Simulation summary

| crystal | space group | method | bulk modulus [GPa] |
|---|---|---|---|
| Mn12Y2P7 | P-6 | r2SCAN | 88 |